Crystal; Symmetry; Theory; Net magnetic moment [μB/formula unit]
B8 Bi1 Pb1 Zr5; P3m1; r2SCAN+rVV10; 0.00